Computed values

compound & space group & functional & isochoric heat capacity (50 K) [J/(mol K)] & isochoric heat capacity (100 K) [J/(mol K)] & isochoric heat capacity (200 K) [J/(mol K)] & isochoric heat capacity (298 K) [J/(mol K)] & isochoric heat capacity (600 K) [J/(mol K)] & isochoric heat capacity (1000 K) [J/(mol K)] & measured \\
\hline
BaSrF$_2$ (barium strontium fluoride) & R$\bar{3}$m & DFT (r2SCAN) & 36.4 & 68.8 & 89.6 & 94.8 & 98.4 & 99.2 & - \\
Ba$_3$Al$_2$As$_4$ (barium aluminum arsenide) & Pnma & r2SCAN+rVV10 & 90.0 & 154.8 & 198.9 & 212.4 & 221.4 & 223.2 & - \\
Cu$_2$Ga$_2$Se$_3$S & C2 & DFT (r2SCAN) & 62.4 & 124.8 & 172.8 & 186.4 & 196.0 & 198.4 & - \\
scacchite (manganous chloride) (MnCl2) & - & r2SCAN+U+rVV10 & 20.4 & 46.5 & 65.4 & 70.2 & 73.8 & 74.4 & heat capacity 72.86 J/(mol K) (298 K) \\
Ca$_{10}$(PO$_4$)$_6$S & P$\bar{3}$ & DFT (r2SCAN) & 111 & 324 & 574 & 713 & 902 & 976 & - \\
MgTe (magnesium telluride) & P6$_3$/m & r2SCAN+rVV10 & 19.4 & 32.6 & 43.6 & 46.8 & 49.2 & 49.6 & - \\
bromargyrite (silver monobromide) (AgBr) & - & DFT (r2SCAN) & 34.0 & 44.8 & 48.6 & 49.2 & 49.8 & 49.8 & heat capacity 52.38 J/(mol K) (cubic) \\
Ba$_2$OsH$_6$ (barium osmium hydride) & Fm$\bar{3}$m & DFT (r2SCAN) & 43.2 & 64.8 & 89.1 & 115.2 & 167.4 & 197.1 & - \\
Ni$_2$V$_2$O$_7$ (nickel(II) pyrovanadate) & C2/m & r2SCAN+U & 31 & 89 & 165 & 205 & 251 & 265 & - \\
BPS$_4$ (boron thiophosphate) & I222 & r2SCAN+rVV10 & 27.6 & 55.2 & 93.0 & 114.6 & 138.6 & 145.2 & - \\
barytocalcite barium calcium carbonate (BaCa(CO3)2) & - & DFT (r2SCAN) & 39 & 90 & 136 & 162 & 208 & 231 & - \\
perovskite gadolinium indate (GdInO3) & - & DFT (r2SCAN) & 21.5 & 49.0 & 85.0 & 102.5 & 118.0 & 122.5 & - \\
alpha-KHoW (KHoW2O8) & - & DFT (r2SCAN) & 44 & 107 & 184 & 226 & 274 & 289 & - \\
Ca$_4$Al$_2$Si$_2$O$_{11}$ & C2 & DFT (r2SCAN) & 34 & 125 & 260 & 336 & 426 & 454 & - \\
Ti$_4$GeSi$_3$ & P2$_1$/m & DFT (r2SCAN) & 16.8 & 72.0 & 144.0 & 171.2 & 192.0 & 196.8 & - \\
NaClO$_3$ (sodium chlorate) & P2$_1$3 & DFT (r2SCAN) & 26.0 & 53.5 & 78.0 & 92.0 & 112.0 & 119.5 & heat capacity 100.8 J/(mol K) (G0_3, 298 K) \\
AlTi$_2$VO$_6$ (aluminum titanium vanadium oxide) & P1 & r2SCAN+U & 10 & 51 & 136 & 183 & 229 & 242 & - \\
B-type samarium sesquioxide (Sm2O3) & - & DFT (r2SCAN) & 22.0 & 50.0 & 87.0 & 103.5 & 118.5 & 122.5 & heat capacity 27.37 cal/(mol K) (monoclinic, 298 K) \\
CaSnIrO$_6$ (calcium tin iridium oxide) & P$\bar{3}$1c & DFT (r2SCAN) & 26.1 & 68.4 & 132.3 & 169.2 & 207.0 & 217.8 & - \\
CsCuS4 & P212121 & r2SCAN+rVV10 & 49.8 & 88.2 & 123.6 & 136.2 & 145.8 & 148.2 & - \\
1T-hafnium(IV) telluride (HfTe2) & P$\bar{3}$m1 & r2SCAN+rVV10 & 38.1 & 61.2 & 71.1 & 73.2 & 74.4 & 74.7 & - \\
RbBi(SCN)$_4$ & P2$_1$2$_1$2 & DFT (r2SCAN) & 102 & 165 & 225 & 259 & 302 & 326 & - \\
PdBi$_2$ intermetallic & I4/mmm & r2SCAN+rVV10 & 53.1 & 68.1 & 72.9 & 74.1 & 74.7 & 74.7 & - \\
ScIn$_2$VO$_6$ (scandium indium vanadium oxide) & R3 & r2SCAN+U & 24 & 74 & 155 & 196 & 234 & 243 & - \\